r2SCAN predicts that VFe4Pd (F-43m) (remark: doubtful) has a lowest zone-center optical phonon frequency (negative if imaginary) of 101.7 cm^-1. PBEsol gives rhombohedral Zn8S6SeTe (R3m, no. 160) a lowest zone-center optical phonon frequency (negative if imaginary) of 27.20 cm^-1, an average κL at 300 K of 10.38 W/m·K, a phonon thermal conductivity perpendicular to the c-axis at 300 K of 11.76 W/m·K and a directionally averaged lattice thermal conductivity at 300 K without isotope scattering of 10.91 W/m·K. GFN1-xTB (tight binding) predicts that cubic TiIr7 (Fm-3m, no. 225) has a lowest zone-center optical phonon frequency (negative if imaginary) of 82.74 cm^-1. PBEsol gives tetragonal Mo2NiCo (P4/mmm, no. 123) (remark: doubtful) a lowest zone-center optical phonon frequency (negative if imaginary) of 147.6 cm^-1. MACE-MPA-0 (machine-learned potential) gives tetragonal MgCd2HgTe4 (P-42m, no. 111) a lowest zone-center optical phonon frequency (negative if imaginary) of 24.36 cm^-1. r2SCAN gives LaScIn2O6 (R-3) (+1.6% uniaxial strain along [11-20]) a lowest zone-center optical phonon frequency (negative if imaginary) of 103.6 cm^-1, a direction-averaged optical dielectric constant of 3.892 and a static refractive index n(0) averaged over directions of 1.973. r2SCAN gives orthorhombic Al5As3Sb2 (Imm2, no. 44) (under biaxial strain of +2% in the (001) plane) a lowest zone-center optical phonon frequency (negative if imaginary) of 65.92 cm^-1, an average κL at 300 K of 34.95 W/m·K and a directionally averaged lattice thermal conductivity at 300 K without isotope scattering of 35.68 W/m·K. HSE06 gives tetragonal KHI2 (I4/mcm, no. 140) (under biaxial strain of +3% in the (001) plane) a lowest zone-center optical phonon frequency (negative if imaginary) of 23.98 cm^-1. PBEsol gives Be2Si2P3Sb (C2) a lowest zone-center optical phonon frequency (negative if imaginary) of 128.4 cm^-1. r2SCAN gives V2MoCr (F-43m) (+3% biaxial strain in the (001) plane, other dimensions held) a lowest zone-center optical phonon frequency (negative if imaginary) of 218.7 cm^-1. EAM (force field) gives trigonal MoCu2Au2 (P-3m1, no. 164) (same cell size and shape as MoPd2Au2) a lowest zone-center optical phonon frequency (negative if imaginary) of 30.61 cm^-1. MACE-MPA-0 (machine-learned potential) predicts that CuAgIn2Se2Te2 (P1) (+2.25% shear strain between [010] and [100]) has a lowest zone-center optical phonon frequency (negative if imaginary) of 39.98 cm^-1. PET-MAD-S 1.6 (machine-learned potential) predicts that monoclinic AgHg2InS4 (Cm, no. 8) has a lowest zone-center optical phonon frequency (negative if imaginary) of 15.05 cm^-1. PBEsol gives L12 Pt3Sn (biaxially strained by +2% in the (001) plane, cell otherwise fixed) a lowest zone-center optical phonon frequency (negative if imaginary) of 73.99 cm^-1. vdW-DF2 predicts that monoclinic Be2Sn2P3Bi (C2, no. 5) has a lowest zone-center optical phonon frequency (negative if imaginary) of 73.75 cm^-1. EAM (force field) predicts that trigonal Pt7Pd2 (P-31m, no. 162) has a lowest zone-center optical phonon frequency (negative if imaginary) of 64.50 cm^-1. PBEsol gives tetragonal LiCuInAlTe4 (I-4, no. 82) (ε_[110] = +1%, uniaxial) a lowest zone-center optical phonon frequency (negative if imaginary) of 47.50 cm^-1. HSE06 gives trigonal Ga2AlP2As (P-3m1, no. 164) (pressurized to 1.5 GPa) a lowest zone-center optical phonon frequency (negative if imaginary) of 70.30 cm^-1. GFN1-xTB (tight binding) predicts that trigonal In2Ga3AlP6 (P3m1, no. 156) has a lowest zone-center optical phonon frequency (negative if imaginary) of 35.03 cm^-1. r2SCAN predicts that cubic Mg2HgSn (Fm-3m, no. 225) has a lowest zone-center optical phonon frequency (negative if imaginary) of 61.97 cm^-1. PET-MAD-S 1.6 (machine-learned potential) predicts that trigonal MgHgZnSe3 (P3m1, no. 156) (biaxially strained by -3% in the (11-20) plane, cell otherwise fixed) has a lowest zone-center optical phonon frequency (negative if imaginary) of 21.38 cm^-1. PET-OMat-S (machine-learned potential) predicts that Sr4InGa5Si2 (Imm2) has a lowest zone-center optical phonon frequency (negative if imaginary) of -59.09 cm^-1. r2SCAN gives monoclinic RhAs2 (P21/c, no. 14) a lowest zone-center optical phonon frequency (negative if imaginary) of 103.3 cm^-1, an average κL at 300 K of 28.27 W/m·K and a directionally averaged lattice thermal conductivity at 300 K without isotope scattering of 28.27 W/m·K. MACE-MPA-0 (machine-learned potential) predicts that MgAg2GeSSe3 (Cm) has a lowest zone-center optical phonon frequency (negative if imaginary) of 39.16 cm^-1. PET-MAD-S 1.6 (machine-learned potential) predicts that trigonal SnGe3C2 (P3m1, no. 156) has a lowest zone-center optical phonon frequency (negative if imaginary) of 82.06 cm^-1. PET-OMat-S+D3(BJ) (machine-learned potential) gives trigonal S (P3221, no. 154) (+1.2% [1-100]/[11-20] shear strain) a lowest zone-center optical phonon frequency (negative if imaginary) of 45.64 cm^-1. rVV10 gives monoclinic C4Se6 (P21/c, no. 14) a lowest zone-center optical phonon frequency (negative if imaginary) of 36.36 cm^-1. SOGGA predicts that YInTe2 (R-3m) has a lowest zone-center optical phonon frequency (negative if imaginary) of 62.79 cm^-1. PET-OMat-S (machine-learned potential) gives monoclinic NaAlS2 (C2, no. 5) a lowest zone-center optical phonon frequency (negative if imaginary) of 26.01 cm^-1. PBEsol gives rhombohedral MgCN2 (R-3m, no. 166) a lowest zone-center optical phonon frequency (negative if imaginary) of 257.2 cm^-1, a direction-averaged optical dielectric constant of 3.380, a static refractive index n(0) averaged over directions of 1.839 and a Δn (ne − no) of 0.548. PET-OMat-S (machine-learned potential) gives monoclinic Cu4SnPbSe6 (Cm, no. 8) a lowest zone-center optical phonon frequency (negative if imaginary) of 35.99 cm^-1. r2SCAN gives rhombohedral BAl6Sb6As (R3m, no. 160) a lowest zone-center optical phonon frequency (negative if imaginary) of 31.85 cm^-1.